DFT results

- NaLiZnPbSe4 (Pc): r2SCAN (remark: doubtful) mean electronic dielectric constant ε∞ 6.293, directionally averaged long-wavelength refractive index 2.509
- Sr4SbTe2Cl (I4/mmm), +1.2% biaxial strain parallel to (100): PBEsol (remark: doubtful) mean electronic dielectric constant ε∞ 6.507, directionally averaged long-wavelength refractive index 2.551
- ordered Mg0.5Cd0.5O (R3m): r2SCAN (remark: doubtful) mean electronic dielectric constant ε∞ 3.992, directionally averaged long-wavelength refractive index 1.998
- BaSr3Au2O4I2 (Cm): r2SCAN mean electronic dielectric constant ε∞ 3.894, directionally averaged long-wavelength refractive index 1.973
- Cd2ZnTe3 (Cmc21): PBEsol (remark: doubtful) mean electronic dielectric constant ε∞ 8.735, direction-averaged lattice contribution to the thermal conductivity at room temperature 3.738 W/(m K), lattice thermal conductivity (κxx + κyy + κzz)/3 at room temperature with one isotope per element 3.787 W/(m K), directionally averaged long-wavelength refractive index 2.955
- CsNaSeF6 (P312), -2% biaxial strain parallel to (0001): r2SCAN+D3(BJ)-ATM mean electronic dielectric constant ε∞ 2.100, directionally averaged long-wavelength refractive index 1.449, birefringence Δn (ne − no) 0.000
- AlTaO4 (C2/m), fixed GaTaO4 cell: r2SCAN+D3(BJ) mean electronic dielectric constant ε∞ 3.647, directionally averaged long-wavelength refractive index 1.910
- HfThBr8 (I-4m2): EV93 mean electronic dielectric constant ε∞ 4.578, directionally averaged long-wavelength refractive index 2.139, birefringence Δn (ne − no) -0.157
- Cd3In3P3SeS2 (Cm): r2SCAN+D3(BJ)-ATM (remark: doubtful) mean electronic dielectric constant ε∞ 7.637, directionally averaged long-wavelength refractive index 2.764
- YAuS2 (C2/m): PBEsol mean electronic dielectric constant ε∞ 6.415, directionally averaged long-wavelength refractive index 2.533
- Na2LiInBr2Cl4 (P1), -1.6% [100] uniaxial strain: r2SCAN+D3(BJ)-ATM mean electronic dielectric constant ε∞ 2.737, directionally averaged long-wavelength refractive index 1.654
- ordered GaP0.75As0.25 (P3m1), -1% biaxial strain parallel to (11-20): PBEsol (remark: doubtful) mean electronic dielectric constant ε∞ 10.84, directionally averaged long-wavelength refractive index 3.292